the study of a defect (r²SCAN, against HSE06's band edges) run on tetragonal ordered BeTe0.5Se0.5 [#122], H_i center finished: E_f(defect) at EF = (EV + EC)/2 for the most favorable chemical potentials = 2.05 eV
SCAN+rVV10 run on monoclinic Mn3FeGe2F12 [#5], at the lattice parameters of Mn3FeSn2F12 finished: maximum local spin moment = 4.594 μB
r²SCAN with HSE06 band edges run on Cu6SnWSe8 [F-43m], Fe on Sn's site (remark: further charges may be stable) finished: number of unpaired electrons in the 0 charge state = 4, number of unpaired electrons in the -1 charge state = 5
GGA-PBEsol run on MgNb6O16 [Cm] finished: ΔHf = -2.70 eV atom⁻¹